Simulation summary

At the r2SCAN level, Ti$_{2}$BaSe$_{5}$ in #11 shows a unit cell volume of 820.2 Å³ and a number of formula units Z of 4. According to PBE, BaSrIn4As4 in P-3m1 has a unit cell volume of 303.9 Å³ and a number of atoms in the cell of 10.